Simulation summary

Tl$_2$Te$_3$O$_7$ (No. 2) | r²SCAN | S$_{vib}$(50 K) 70 J/(mol K) | S$_{vib}$(100 K) 152 J/(mol K) | S$_{vib}$(200 K) 277 J/(mol K) | S$_{vib}$(298 K) 370 J/(mol K) | S$_{vib}$(600 K) 557 J/(mol K) | S$_{vib}$(1000 K) 703 J/(mol K)
BAsO3 (P21/c) | r2SCAN+rVV10 | S$_{vib}$(50 K) 8.0 J/(mol K) | S$_{vib}$(100 K) 24.5 J/(mol K) | S$_{vib}$(200 K) 56.5 J/(mol K) | S$_{vib}$(298 K) 84.5 J/(mol K) | S$_{vib}$(600 K) 149.0 J/(mol K) | S$_{vib}$(1000 K) 206.0 J/(mol K)